{"compound": "GaBP2", "space_group": "No. 160", "method": "PBEsol", "conventional cell volume (hexagonal axes, 12 atoms) [Å³]": 187.5}
{"compound": "Mg2CdSnZn4O8", "space_group": "P1", "method": "SevenNet-l3i5 (machine-learned potential)", "conventional cell volume (16 atoms) [Å³]": 218.0}
{"compound": "lithium calcium hafnium fluoride (Li2CaHfF8)", "space_group": "No. 82", "method": "r2SCAN", "conventional cell volume [Å³]": 271.9, "number of atoms in the cell": 24, "volume per atom [Å³]": 11.33}
{"compound": "scandium iron vanadium oxide (Sc2FeVO6)", "space_group": "No. 146", "method": "HSE06", "conventional cell volume (hexagonal axes, 30 atoms) [Å³]": 325.4, "volume per atom [Å³]": 10.85}
{"compound": "ordered AlP0.25As0.75", "space_group": "No. 9", "method": "PET-OMAD-S (machine-learned potential)", "conventional cell volume (32 atoms) [Å³]": 711.8}
{"compound": "ordered Cd0.2Zn0.8O", "space_group": "No. 160", "method": "SevenNet-0 (machine-learned potential)", "conventional cell volume (hexagonal axes) [Å³]": 397.7, "number of atoms in the cell": 30}
{"compound": "PtAuGe8", "space_group": "C222", "method": "PET-OMat-S (machine-learned potential)", "conventional cell volume [Å³]": 381.1, "number of atoms in the cell": 20}
{"compound": "silver gallium sulfide (AgGaS2)", "space_group": "No. 115", "method": "SevenNet-0+D3(BJ) (machine-learned potential)", "conventional cell volume (Z = 1) [Å³]": 84.70}